1. Bi2Pb3S4Te2 [R-3m]: r2SCAN+rVV10 unit cell volume (hexagonal axes, 33 atoms) 950.4 Å³
2. molybdenum phosphide (MoP) [P-6m2]: optB88-vdW unit cell volume (2 atoms) 29.66 Å³
3. Hf2S6Zr [P-31m]: SevenNet-0+D3(BJ) (machine-learned potential) unit cell volume (9 atoms) 194.1 Å³
4. platinum silicide (PtSi) [C2/m]: r²SCAN unit cell volume (Z = 8) 252.2 Å³
5. CSi4 [R3m]: PET-OMat-S (machine-learned potential) unit cell volume (hexagonal axes) 480.6 Å³, number of atoms in the cell 30
6. Cu [Fm-3m]: MACE-MPA-0 (machine-learned potential) unit cell volume (4 atoms) 48.22 Å³
7. AsCsSe3 [P21]: r²SCAN unit cell volume (10 atoms) 350.4 Å³
8. Pb2SeSnTe2 [Cm]: PET-OMat-S (machine-learned potential) unit cell volume 394.6 Å³, number of atoms in the cell 12
9. Li2Mo2O5(SeO3)2 [Pmn21]: PBE+U unit cell volume (204 atoms) 2815 Å³
10. iridium disulfide (IrS2) [Pbcn]: r²SCAN unit cell volume 400.3 Å³, number of atoms in the cell 24
11. SnV5 [Cmmm]: r²SCAN unit cell volume (Z = 2) 173.9 Å³
12. Mo2O7Si [P21]: r2SCAN+rVV10 unit cell volume 259.0 Å³, number of formula units Z 2
13. Ba2CuN2Ni [P21/m]: r²SCAN unit cell volume (12 atoms) 247.3 Å³, volume per atom 20.61 Å³
14. Bi2STe2 [P21/m]: r2SCAN+rVV10 unit cell volume 323.9 Å³, number of atoms in the cell 10
15. zinc silicon nitride (ZnSiN2) [P-4m2]: r²SCAN unit cell volume (4 atoms) 40.72 Å³
16. divanadium nitride (V2N) [P-3m1]: GGA-PBE unit cell volume 32.01 Å³, number of formula units Z 1, volume per atom 10.67 Å³
17. La3Ga5SnO14 [P321]: r²SCAN unit cell volume (23 atoms) 306.8 Å³
18. ZrTiAgCu [P4mm]: EAM (force field) unit cell volume (4 atoms) 69.72 Å³
19. Hg3Au2S4 [C222]: r2SCAN+rVV10 unit cell volume (18 atoms) 443.7 Å³
20. C4H6N14Ni [P-1]: r2SCAN+rVV10 unit cell volume (50 atoms) 488.0 Å³
21. Co2MnPb [Fm-3m]: PET-OMat-S (machine-learned potential) unit cell volume 226.3 Å³, number of formula units Z 4, volume per atom 14.14 Å³
22. ZnS [P3m1]: PET-OMat-S (machine-learned potential) unit cell volume (Z = 16) 646.6 Å³
23. Ca3(CN2)Te2 [C2/m]: r2SCAN+rVV10 unit cell volume (Z = 2) 366.9 Å³
24. Zr2CuAs3 [P-4m2]: BEEF-vdW unit cell volume 113.1 Å³, number of atoms in the cell 6, volume per atom 18.85 Å³